Computed values

Task: estimate the r²SCAN+rVV10 result for C<sub>30</sub>H<sub>34</sub>O<sub>2</sub> in P-1, triclinic.
Answer: bulk modulus 12 GPa

Task: estimate the r²SCAN+rVV10 result for Cs2SrCdI6 in R3.
Answer: bulk modulus 9 GPa

Task: estimate the DFT-r2SCAN result for Li2Ag3PuO6 in C2/m.
Answer: bulk modulus 77 GPa

Task: estimate the DFT-r2SCAN result for Co<sub>3</sub>SiGe<sub>2</sub> in P-3m1, trigonal.
Answer: bulk modulus 193 GPa

Task: estimate the r²SCAN+rVV10 result for Rb<sub>3</sub>S<sub>2</sub>F in R-3c, rhombohedral.
Answer: bulk modulus 22 GPa

Q: What does DFT-PBEsol give for TiNbSiGe in Pmm2?
A: The bulk modulus is 140 GPa.

Q: What does PET-OMat-S+D3(BJ) (machine-learned potential) give for MgVAsO<sub>2</sub>F<sub>8</sub> in Cm, monoclinic?
A: The bulk modulus is 27 GPa.

Q: What does DFT-r2SCAN give for Gd2MoO6 in I-42m?
A: The bulk modulus is 126 GPa.

Q: What does r²SCAN+U give for ZnCrSF<sub>5</sub> in P1, triclinic?
A: The bulk modulus is 25 GPa.

Q: What does DFT-r2SCAN give for Sc<sub>2</sub>ZrZn<sub>3</sub> in P-3m1, trigonal?
A: The bulk modulus is 91 GPa.

Task: estimate the PET-OMAD-S (machine-learned potential) result for RbNa<sub>2</sub>YCl<sub>6</sub> in R3, rhombohedral.
Answer: bulk modulus 17 GPa

Task: estimate the r²SCAN+rVV10 result for RaBi2Te4 in Pnma.
Answer: bulk modulus 38 GPa